Formula	Space group	Functional	Result
La2GeI2	R-3m, rhombohedral	r2SCAN+rVV10	in-plane (ab) electron effective mass 0.32 m_e
ScLuO3	P-6m2, hexagonal	r²SCAN	wavenumber of the lowest-lying optical phonon at the Brillouin zone centre (negative if imaginary) 143.9 1/cm; average high-frequency dielectric constant 3.571; static refractive index n(0) averaged over directions 1.890; ne − no 0.284